At the HISS level, rhombohedral ZnNaCl$_{3}$ (space group #148) (with the lattice vectors of NaMnCl$_{3}$) shows a min. optical phonon freq. at Γ (imag. as negative) of 53.27 cm^-1.

According to DFT (r2SCAN), rhombohedral GaNi$_{3}$Sc$_{4}$ (space group #166) has a B$_{0}$ of 109 GPa.

At the r²SCAN with HSE06 band edges level, the point defect Al$_\text{C}$ in orthorhombic Si$_{2}$CN$_{4}$ (space group #41) (at the chemical potentials of the host's decomposition phases) shows an E$_{f}$(q = +2, E$_{F}$ = E$_{VBM}$) of 3.52 eV, an E$_{f}$(q = +1, E$_{F}$ = E$_{VBM}$) of 4.18 eV, an E$_{f}$(q = 0, E$_{F}$ = E$_{VBM}$) of 5.55 eV and an E$_{f}$(q = -1, E$_{F}$ = E$_{VBM}$) of 7.90 eV.

At the r²SCAN with HSE06 band edges level, Nb on Mo's site in Sr2MgMoO6 (space group I4/m) shows a trap level E$_{t}$ − E$_{v}$ (0/1-) of 0.92 eV and a trap depth E$_{c}$ − E$_{t}$ (0/1-) of 2.62 eV.